DFT results

formula & space group & method & lowest direct band-to-band transition energy minus band gap in DD-r2SCANH [eV] \\
\hline
Sr2ZnWO6 & C2/m & DD-r2SCANH with spin-orbit coupling & 0.13 \\
Cu$_{2}$Ti$_{2}$O$_{5}$ & No. 12 & DD-r2SCANH with spin-orbit coupling & 0.00 \\